First-principles data

[r2SCAN+rVV10] Sr4N2Br [R-3m]: unit cell volume (hexagonal axes, 21 atoms) = 556.7 Å³
[r2SCAN+rVV10] Cs3In2Bi2 [Immm]: cell volume (14 atoms) = 652.3 Å³
[LDA] LiVPtZn [F-43m]: cell volume = 203.8 Å³, number of atoms in the cell = 16
[r2SCAN] VW3 [Fm-3m]: cell volume V (16 atoms) = 243.5 Å³, volume per atom = 15.22 Å³
[r2SCAN] MnPd7Bi2As2 [I4/mmm]: unit cell volume = 467.8 Å³, number of atoms in the cell = 24
[LDA] FrNa2AsSe4 [I-42m]: volume of the conventional unit cell (Z = 2) = 486.7 Å³
[HSE06] Nb4VC2N3 [P-6m2]: volume of the conventional unit cell (Z = 1) = 104.7 Å³
[r2SCAN] Tl2O6BrCl [R3m]: conventional cell volume (hexagonal axes) = 526.0 Å³, number of formula units Z = 3
[PBE] ordered Ba0.5Sr0.5TiO3 [P4/mmm]: unit-cell volume = 126.2 Å³, number of atoms in the cell = 10, volume per atom = 12.62 Å³
[PBEsol] SrCaZrVO6 [Pmmm]: unit-cell volume = 124.4 Å³, number of formula units Z = 1
[LDA] Au2ZnSnO4 [P-3m1]: unit cell volume (Z = 1) = 106.8 Å³
[PET-OMat-S (machine-learned potential)] In3Ga2P5 [R3m]: cell volume V (hexagonal axes) = 725.9 Å³, number of formula units Z = 3